DFT results

Formula, Symmetry, Case, Functional, Result
cubic Laves phase NbCo2, -, -, HSE06+D3, magnetic moment per atom 1.53 μB/atom
Ba1 O6 W1 Zr1, P-31c, at 300 K, DFT-r2SCAN, grain-interior phonon thermal conductivity parallel to a at 100 nm grain size 2.3 W/mK; lattice thermal conductivity along the b axis within a single 100 nm grain 2.3 W/mK; c-axis lattice thermal conductivity of a single 100 nm grain 1.2 W/mK
Pt1 Se6 Sn1 Zr1, Cm, -, r2SCAN+D3(BJ), frequency of the lowest Γ-point optical mode (negative values denote imaginary frequencies) 52.47 cm-1
Ba1 Cu2, P6/mmm, -, DFT-r2SCAN, reflectivity at 450 nm 51 %; reflectivity at 550 nm 47 %; reflectivity at 633 nm 53 %; reflectivity at 650 nm 54 %